Calculated properties

According to HSE06+D3, tetragonal CdZnSn2As4 (space group I-4, No. 82) has a theoretical smallest direct gap of 0.66 eV, a theoretical band gap in the presence of spin-orbit coupling of 0.54 eV, a density of 5.76 g/cm3 and an E_compound − E_competing phases of 5 meV per atom.